Computed values

r²SCAN predicts that Suzuki-type Li6MgBr8 in Fm-3m has a share of the positive part of the expansion at 300 K that modes with a negative Grüneisen parameter cancel, by r2SCAN of 0.00 % and a thermal pressure coefficient with every mode excited by r2SCAN of 3.46 MPa/K.